First-principles data

According to GGA-PBEsol, UCuAs2 (uranium copper arsenide) [P4/nmm, no. 129] has a cell volume (8 atoms) of 142.2 Å³.

According to GGA-PBEsol, intermetallic FeNi2Pd2Cu3 [P4mm, no. 99] has a volume of the conventional unit cell of 95.91 Å³, a number of formula units Z of 1 and a volume per atom of 11.99 Å³.

According to HSE06 hybrid DFT, ScGa3N4 (scandium gallium nitride) [Cmc21, no. 36] has a unit cell volume of 386.6 Å³ and a number of formula units Z of 4.

At the r2SCAN meta-GGA level, intermetallic PtNiCoAl3 [P4mm, no. 99] shows a cell volume V of 74.79 Å³, a number of atoms in the cell of 6 and a volume per atom of 12.46 Å³.